DFT (r2SCAN) run on CsIF (space group I4/mmm, No. 139) finished: net magnetization = 0.00 Bohr magnetons per atom
DFT (r2SCAN) run on GdNiPb (space group P-62m) finished: net magnetization = 2.41 Bohr magnetons per atom
r2SCAN+rVV10 run on Ba2Rh4CdGa (space group P-3m1, No. 164) finished: net magnetization = 0.00 Bohr magnetons per atom
DFT (r2SCAN) run on Na2Pb2O3 (space group I213, No. 199) finished: net magnetization = 0.00 Bohr magnetons per atom
DFT (r2SCAN) run on Pb2HgCrO6 (space group P-1, No. 2) finished: net magnetization = 0.00 Bohr magnetons per atom
r2SCAN+rVV10 run on Rb2K2ZnSb2 (space group R-3m, No. 166) finished: net magnetization = 0.00 Bohr magnetons per atom
DFT (r2SCAN) run on Cr3CN (space group Cmcm, No. 63) finished: net magnetization = 0.00 Bohr magnetons per atom
DFT (PBE) run on HfTiO4 (hafnium titanate) (space group P2/c, No. 13) finished: net magnetization = 0.00 Bohr magnetons per atom